Calculations on Hg$_3$CdS$_2$Se$_2$ (#35) with DFT-r2SCAN yield a conventional cell volume of 443.2 Å³ and a number of formula units Z of 2.

With DFT-PBEsol, we obtain for Pd$_2$InAl$_3$ (#42) a conventional cell volume of 405.4 Å³ and a number of formula units Z of 4.

With r2SCAN+rVV10, we obtain for Co$_4$Ni$_3$ (#176) a conventional cell volume of 146.9 Å³, a number of formula units Z of 2 and a volume per atom of 10.49 Å³.

Calculations on RuCuAl$_4$ (#123) with DFT-PBEsol yield a conventional cell volume of 98.04 Å³ and a number of formula units Z of 1.

With DFT-r2SCAN, we obtain for Ca$_5$In$_2$Sb$_2$P$_4$ (#55) a conventional cell volume of 667.4 Å³ and a number of atoms in the cell of 26.

With PET-OMat-S (machine-learned potential), we obtain for TiWMo2Co12 (P-6m2) a conventional cell volume (Z = 1) of 183.4 Å³.

With DFT-r2SCAN, we obtain for HoIrSn (#189) a conventional cell volume of 186.7 Å³ and a number of formula units Z of 3.

Calculations on PaVO$_5$ (#14) with DFT-r2SCAN yield a conventional cell volume of 380.5 Å³ and a number of atoms in the cell of 28.